{"compound": "NaBaO3", "space_group": "C2/m", "method": "a learned potential, harmonic, at constant volume, without any electrons' part, on a structure that the potential relaxed and DFT didn't", "harmonic heat capacity at 298 K by a learned potential [J/(mol K)]": 106.5}
{"compound": "GeS₆Ti₂Zn", "space_group": "Imma, #74", "method": "PET-MAD, harmonic, at constant volume, on a structure that the potential relaxed and DFT didn't", "harmonic heat capacity at 298 K by a learned potential [J/(mol K)]": 227}
{"compound": "AlAs₂Ti", "space_group": "Pmn2₁, #31", "method": "PET-MAD, harmonic, at constant volume, on a structure that the potential relaxed and DFT didn't", "harmonic heat capacity at 298 K by a learned potential [J/(mol K)]": 90.0}
{"compound": "Ga₅Ge₂", "space_group": "C2/m, #12", "method": "PET-MAD, harmonic, at constant volume, on a structure that the potential relaxed and DFT didn't", "harmonic heat capacity at 298 K by a learned potential [J/(mol K)]": 165.2}
{"compound": "Cd2ZnSe3", "space_group": "Cmc21", "method": "a learned potential, harmonic, at constant volume, on a structure that the potential relaxed and DFT didn't", "harmonic heat capacity at 298 K by a learned potential [J/(mol K)]": 142.8}
{"compound": "Ga2AlN3", "space_group": "Cmc21", "method": "a learned potential, harmonic, at constant volume, on a structure that the potential relaxed and DFT didn't", "harmonic heat capacity at 298 K by a learned potential [J/(mol K)]": 98.4}
{"compound": "LaMnNi₂", "space_group": "R3̄m, #166", "method": "PET-OMat, harmonic, at constant volume, on a structure that the potential relaxed and DFT didn't", "harmonic heat capacity at 298 K by a learned potential [J/(mol K)]": 94.8}
{"compound": "CuF₄NO", "space_group": "Cc, #9", "method": "a learned potential, harmonic, at constant volume, on a structure that the potential relaxed and DFT didn't", "harmonic heat capacity at 298 K by a learned potential [J/(mol K)]": 138.6}
{"compound": "Hf₃MnO₃₂Sr₂₄", "space_group": "Pm3̄m, #221", "method": "a learned potential, harmonic, at constant volume, without any electrons' part, on a structure that the potential relaxed and DFT didn't", "harmonic heat capacity at 298 K by a learned potential [J/(mol K)]": 1284}
{"compound": "Ag₂F₇NO", "space_group": "P1, #1", "system": "element: O", "method": "a learned potential, harmonic, at constant volume, without any electrons' part, on a structure that the potential relaxed and DFT didn't", "harmonic heat capacity at 298 K by a learned potential [J/(mol K)]": 224}
{"compound": "Hf₂O₆Pd", "space_group": "P321, #150", "method": "PET-MAD, harmonic, at constant volume, on a structure that the potential relaxed and DFT didn't", "harmonic heat capacity at 298 K by a learned potential [J/(mol K)]": 169.2}
{"compound": "O₂SnV", "space_group": "Cmcm, #63", "method": "PET-OMat, harmonic, at constant volume, on a structure that the potential relaxed and DFT didn't", "harmonic heat capacity at 298 K by a learned potential [J/(mol K)]": 85.2}
{"compound": "WC-type MoN", "space_group": "P6̄m2, #187", "method": "a learned potential, harmonic, at constant volume, on a structure that the potential relaxed and DFT didn't", "harmonic heat capacity at 298 K by a learned potential [J/(mol K)]": 39.2}
{"compound": "Cu₃FS", "space_group": "P31c, #159", "method": "PET-MAD, harmonic, at constant volume, on a structure that the potential relaxed and DFT didn't", "harmonic heat capacity at 298 K by a learned potential [J/(mol K)]": 114.5}
{"compound": "HgTl2O", "space_group": "R3m", "system": "element: Hg", "method": "a learned potential, harmonic, at constant volume, without any electrons' part, on a structure that the potential relaxed and DFT didn't", "harmonic heat capacity at 298 K by a learned potential [J/(mol K)]": 97.2}
{"compound": "Ca3SiSe5", "space_group": "P21/m", "method": "PET-MAD, harmonic, at constant volume, on a structure that the potential relaxed and DFT didn't", "harmonic heat capacity at 298 K by a learned potential [J/(mol K)]": 208.8}